First-principles data

cesium lead tin selenide Cs2PbSn2Se4 in C2/m; r²SCAN + spin-orbit coupling; r2SCAN gap with the coupling: 0.89 eV
C8H16N2O6S in C2/c; r²SCAN + spin-orbit coupling; r2SCAN gap with the coupling: 3.48 eV
thallium mercury zinc chloride Tl2HgZnCl6 in C2/m; r²SCAN + spin-orbit coupling; r2SCAN gap with the coupling: 2.15 eV
bismuth vanadium oxide Bi4V2O11 in P-1; r²SCAN + spin-orbit coupling; r2SCAN gap with the coupling: 2.39 eV
C13H19NO3 in P-1; r²SCAN + spin-orbit coupling; r2SCAN gap with the coupling: 3.35 eV
Zr(C2O4)(OH)2 in C2/c; r²SCAN + spin-orbit coupling; r2SCAN gap with the coupling: 3.76 eV
Ac1 Sb1 Te4 Tl2 in P2/m; r²SCAN + spin-orbit coupling; r2SCAN gap with the coupling: 0.00 eV
rubidium silver cadmium chloride Rb2AgCdCl5 in Cmc21; r²SCAN + spin-orbit coupling; r2SCAN gap with the coupling: 2.67 eV
Cl6 H2 Te1 in C2/c; r²SCAN + spin-orbit coupling; r2SCAN gap with the coupling: 2.97 eV
strontium zinc platinum oxide Sr3ZnPtO6 in R-3c; r²SCAN + spin-orbit coupling; r2SCAN gap with the coupling: 3.02 eV
As1 Rb3 Se4 in Pnma; r²SCAN + spin-orbit coupling; r2SCAN gap with the coupling: 1.67 eV
hemimorphite (Zn4Si2O7(OH)2·H2O); r²SCAN + spin-orbit coupling; r2SCAN gap with the coupling: 3.84 eV
C9H12N4O4S in P-1; r²SCAN + spin-orbit coupling; r2SCAN gap with the coupling: 3.08 eV
Na3Li3In2F12 in Ia-3d; r²SCAN + spin-orbit coupling; r2SCAN gap with the coupling: 6.28 eV
C5H9NO in P21/c; r²SCAN + spin-orbit coupling; r2SCAN gap with the coupling: 4.98 eV
bismuth rhodium chloride BiRhCl6 in C2; r²SCAN + spin-orbit coupling; r2SCAN gap with the coupling: 1.57 eV
Bi1 K1 O12 P4 in P21/c; r²SCAN + spin-orbit coupling; r2SCAN gap with the coupling: 4.47 eV
C17H16INO2 in P21; r²SCAN + spin-orbit coupling; r2SCAN gap with the coupling: 3.01 eV
Cs1 H1 K1 P1 in P3m1; r²SCAN + spin-orbit coupling; r2SCAN gap with the coupling: 1.64 eV
magnesium mercury zinc selenide MgHgZn2Se4 in I-42m; r²SCAN + spin-orbit coupling; r2SCAN gap with the coupling: 1.38 eV
C2H4K2N8O2 in P21/c; r²SCAN + spin-orbit coupling; r2SCAN gap with the coupling: 4.54 eV
ZnGeO3 in Pmma; r²SCAN + spin-orbit coupling; r2SCAN gap with the coupling: 1.66 eV
As1 Cd1 K1 O4 in R-3; r²SCAN + spin-orbit coupling; r2SCAN gap with the coupling: 3.04 eV
Dion–Jacobson RbSr2Nb3O10; r²SCAN + spin-orbit coupling; r2SCAN gap with the coupling: 1.99 eV
lead tin chloride PbSnCl4 in P21/c; r²SCAN + spin-orbit coupling; r2SCAN gap with the coupling: 2.15 eV
calcium zinc antimonide Ca2ZnSb2 in Pnma; r²SCAN + spin-orbit coupling; r2SCAN gap with the coupling: 0.27 eV
potassium palladium selenide K2PdSe2 in Immm; r²SCAN + spin-orbit coupling; r2SCAN gap with the coupling: 1.04 eV
Br1 Cu1 Ga1 I3 in P1; r²SCAN + spin-orbit coupling; r2SCAN gap with the coupling: 1.92 eV
cesium beryllium arsenide CsBeAs in C2/m; r²SCAN + spin-orbit coupling; r2SCAN gap with the coupling: 1.83 eV
rubidium potassium thallium iodide RbKTl2I4 in P2/m; r²SCAN + spin-orbit coupling; r2SCAN gap with the coupling: 3.03 eV
Tl2MgCdBr6 in R-3; r²SCAN + spin-orbit coupling; r2SCAN gap with the coupling: 2.78 eV
francium chloride in Pm-3m; r²SCAN + spin-orbit coupling; r2SCAN gap with the coupling: 5.29 eV